Calculated properties

crystal & space group & theory & result \\
\hline
zinc blende GaP & F-43m & SCAN & cell volume 162.2 Å³; number of atoms in the cell 8 \\
WMoSe4 & Pmn21 & PBE+D3(BJ) & volume of the unit cell (12 atoms) 243.2 Å³ \\